## BiTeI (R-3m), temperature: 600, bands: hse06, carriers: electrons, doping: 19
r2SCAN's bands fitted to HSE06's (with spin-orbit coupling) results
band gap used in the calculation (HSE06 with spin-orbit coupling): 0.45 eV

## monoclinic lutetium gold oxide LuAu$_{3}$O$_{6}$ (C2/m, monoclinic), temperature: 900, bands: hse06, carriers: electrons, doping: 19
r2SCAN's bands fitted to HSE06's (with spin-orbit coupling) results
band gap used in the calculation (HSE06 with spin-orbit coupling): 2.52 eV

## tetragonal Zn$_{2}$PI (I-42d, tetragonal)
r2SCAN's bands fitted to HSE06's (with spin-orbit coupling) results
band gap used in the calculation (HSE06 with spin-orbit coupling): 2.60 eV

## orthorhombic SnGeTe$_{2}$ (Pmc2$_{1}$, orthorhombic)
r2SCAN's bands fitted to HSE06's (with spin-orbit coupling) results
band gap used in the calculation (HSE06 with spin-orbit coupling): 0.72 eV

## tetragonal BaSiAs$_{2}$ (I-42d, tetragonal), temperature: 600, bands: hse06, carriers: holes, doping: 19
r2SCAN's bands fitted to HSE06's (with spin-orbit coupling) results
band gap used in the calculation (HSE06 with spin-orbit coupling): 0.87 eV

## orthorhombic barium strontium magnesium phosphide BaSrMgP$_{2}$ (Cmc2$_{1}$, orthorhombic)
r2SCAN's bands fitted to HSE06's (with spin-orbit coupling) results
band gap used in the calculation (HSE06 with spin-orbit coupling): 1.79 eV

## AgZn2InS4 (I-42m)
r2SCAN's bands fitted to HSE06's (with spin-orbit coupling) results
band gap used in the calculation (HSE06 with spin-orbit coupling): 2.18 eV

## rock-salt LiCl (Fm-3m)
r2SCAN's bands fitted to HSE06's (with spin-orbit coupling) results
band gap used in the calculation (HSE06 with spin-orbit coupling): 7.74 eV

## rhombohedral La$_{2}$GeCl$_{2}$ (R-3m, rhombohedral), temperature: 900, bands: hse06, carriers: holes, doping: 19
r2SCAN's bands fitted to HSE06's (with spin-orbit coupling) results
band gap used in the calculation (HSE06 with spin-orbit coupling): 0.66 eV

## orthorhombic AgInS$_{2}$
r2SCAN's bands fitted to HSE06's (with spin-orbit coupling) results
band gap used in the calculation (HSE06 with spin-orbit coupling): 1.61 eV

## monoclinic AuGaTeS (Cc, monoclinic)
r2SCAN's bands fitted to HSE06's (with spin-orbit coupling) results
band gap used in the calculation (HSE06 with spin-orbit coupling): 1.98 eV

## tetragonal AgCuZnSiTe$_{4}$ (I-4, tetragonal)
r2SCAN's bands fitted to HSE06's (with spin-orbit coupling) results
band gap used in the calculation (HSE06 with spin-orbit coupling): 0.79 eV